DFT results

orthorhombic HgS2Se2Zn3 [Pmm2] | HSE06 | calculated E_gap: 1.72 eV
LaV3O6 [P21/c] | r2SCAN+U | energy above the lowest-energy combination of other phases: 31 meV atom⁻¹
C12H9N3O2S [P-1] | r2SCAN+rVV10 shifted to the HSE06 gap | long-wavelength limit of the optical refractive index n_∞: 1.88 | ion-clamped dielectric constant: 3.53 | RI at 589 nm: 1.95 | Δn(λ → ∞): 0.339 | Δn at 589 nm: 0.399 | Abbe coefficient: 14
triclinic CdIn2Li2Se6Zn [P1] | PBEsol+D3(BJ) | electron effective mass: 0.14 m0
HgZn2S2Te [Imm2] | HSE06 | calculated direct band gap: 0.965 eV
monoclinic BiMg2Pd8 [C2/m] | r²SCAN | mean ε2 over 800–2500 nm (interband only, no Drude term): 45
Ta6PdPt [Pm-3] | SevenNet-0 (machine-learned potential) | volume per atom: 17.6 Å³/atom
monoclinic AsCr2S6Tl2 [C2/m] | r²SCAN | average volume of thallium atoms by Bader partitioning: 29.6 Å³ | average volume of chromium atoms by Bader partitioning: 9.7 Å³ | average volume of arsenic atoms by Bader partitioning: 13.7 Å³ | average volume of sulfur atoms by Bader partitioning: 24.7 Å³
monoclinic Ca2K2O6W [C2/m] | r²SCAN | formation energy relative to the convex hull: 49 meV atom⁻¹ | cohesive energy E_c: 5.44 eV per atom | D_calc: 4.15 g/cm3 | SOC-corrected formation energy: -2.626 eV per atom
cubic Ca12Cu6Ga [Im-3] | r²SCAN | number of interstitial electrons per formula unit: 1.14
cubic TiW(110) [bcc (110)] on a trigonal Si3N4(10-10) substrate | r2SCAN+rVV10 with HSE06 band edges (remark: this method failed a lab check: a barrier's change between two metals on one substrate) | n-type Schottky barrier: 3.49 eV | p-type Schottky barrier: 2.65 eV
YAuSi [Pmmm] | r²SCAN | average volume of yttrium atoms by Bader partitioning: 15.3 Å³ | average volume of gold atoms by Bader partitioning: 26.8 Å³ | average volume of silicon atoms by Bader partitioning: 19.6 Å³
orthorhombic Hf2In3Mg3 [Pmmm] | r²SCAN | absorption cross section per unit volume of a small sphere in water from 400 to 700 nm: 14 μm²/μm³ | absorption cross section per unit volume of a small sphere in water from 700 to 1350 nm: 4.6 μm²/μm³
monoclinic Ag3O6RuSr2 [C2/m] | r²SCAN | formation energy relative to the convex hull: 38 meV atom⁻¹ | cohesive energy E_c: 4.43 eV per atom | D_calc: 5.81 g/cm3
trigonal BaBi4Mg5 [P-3m1], Li incorporated on the Mg sublattice, Wyckoff site 1b, x = 0, y = 0, z = 0.5, growth conditions minimizing the defect formation energy | r2SCAN+rVV10 with HSE06 band edges | defect formation energy E^f for a mid-gap Fermi level: 0.14 eV
MgCrF5 [C2/c] | r2SCAN+U | heat of formation: -3.34 eV per atom
monoclinic aluminium phosphate (AlPO4) [P21] | HSE06 | calculated E_gap: 7.43 eV; vs experiment: AlPO4 (phase not stated): optical gap = 8.1 eV
tetragonal Mn2O7Sr3 [I4/mmm] | r2SCAN+U shifted to the HSE06 gap | long-wavelength limit of the optical refractive index n_∞: 2.35 | ion-clamped dielectric constant: 5.54 | RI at 589 nm: 2.58 | Δn(λ → ∞): 0.011 | Δn at 589 nm: 0.109 | direct absorption edge (α = 1 μm⁻¹): 2.43 eV
orthorhombic mercuric iodide (HgI2) [Cmc21] | r2SCAN+D3(BJ) | lowest zone-center optical phonon frequency (negative if imaginary): 11.55 cm⁻¹
MgScRhO4 [Imma] | r²SCAN | d_NN(Mg–O): 1.95 angstrom | d_NN(Rh–O): 2.07 angstrom | d_NN(Sc–O): 2.09 angstrom
C20H26N4O6 [P-1] | r2SCAN+rVV10 shifted to the HSE06 gap | refractive index at 589 nm in a direction 52° from the b axis: 1.50 | refractive index for 589 nm light polarised at an angle of 30° to the a-axis: 1.78 | RI at 589 nm (42° from the c axis): 1.83
tetragonal CdNaRbS2 [I-4m2] | r²SCAN | a: 4.367 angstrom | cell length c: 13.94 angstrom | D_calc: 3.560 g/cm3 | mean distance to the closest neighbouring atom: 2.847 angstrom
Y3Sc2Al3O12 garnet | r²SCAN | phonon free energy at 50 K: 75 meV atom⁻¹ | phonon free energy at 100 K: 74 meV atom⁻¹ | phonon free energy at 200 K: 68 meV atom⁻¹ | phonon free energy at 298 K: 55 meV atom⁻¹ | phonon free energy at 600 K: -19 meV atom⁻¹ | phonon free energy at 1000 K: -172 meV atom⁻¹
monoclinic BaLaMgN4Ta [P21/c] | r²SCAN | volume per atom: 16.4 Å³/atom
Ga on InGaP2(001) | r2SCAN with HSE06 band edges (remark: this method failed a lab check: a barrier's change between two contacts on one III–V crystal; this method failed a lab check: a barrier's change between two nitrides or other such compounds on Si or Ge) | n-type Schottky barrier: 0.94 eV | p-type Schottky barrier: 0.79 eV
interface between Ru(0001) and C-terminated WC(0001) | r2SCAN+rVV10 | separation work: 6.41 J m-2 | adhesion work (no more than twice the surface energy of the metal): 6.41 J m-2 | wetting angle: 13 deg | vertical distance across the interface: 1.48 angstrom
Ca3Ga2Ge4O14 [C2] | r²SCAN (remark: signs depend on the cell's orientation) | NLO coefficient d22: -1.44 pm/V | NLO coefficient d16: 1.30 pm/V | NLO coefficient d23: 0.06 pm/V | NLO coefficient d14: -0.04 pm/V
monoclinic Br12CoNi5 [C2/m] | r2SCAN+U+rVV10 | electron effective mass: 4.80 m0
monoclinic GeSe4Sn3 [Pm] | r2SCAN+rVV10 | m_h* (∥ b): 0.23 m0 | effective mass of holes at 10° to the bc-plane normal: 0.30 m0 | effective mass of holes at 10° to the c-axis: 1.8 m0
In5AlGa2PAs7 [Pm], -1.5% biaxial strain in the (100) plane | PET-MAD-S 1.6 (machine-learned potential) | volume per atom: 25.4 Å³/atom
orthorhombic Ga5PdSr2 [Cmcm] | r²SCAN | intraband plasma frequency: 2.98 eV | root-mean-square Fermi velocity: 5.50 ×10⁵ m/s | interconnect figure of merit ρλ: 32.5 ×10⁻¹⁶ Ω m² | min. plasma freq.: 2.09 eV | maximum Drude plasma frequency: 3.76 eV | figure of merit ρλ along the optimal transport axis: 21.2 ×10⁻¹⁶ Ω m²
orthorhombic CaGaPt [Pnma] | r²SCAN | average volume of calcium atoms by Bader partitioning: 13.2 Å³ | average volume of platinum atoms by Bader partitioning: 29.1 Å³ | average volume of gallium atoms by Bader partitioning: 17.1 Å³